{"formula": "Ca₂YO₂(PO₄)", "sg": "#36", "xc": "r2SCAN meta-GGA", "unit cell volume [Å³]": 534.8, "number of formula units Z": 4}
{"formula": "MgIrZn₂", "sg": "#119", "xc": "DFT (PBEsol)", "volume of the conventional unit cell [Å³]": 114.2, "number of atoms in the cell": 8, "volume per atom [Å³]": 14.27}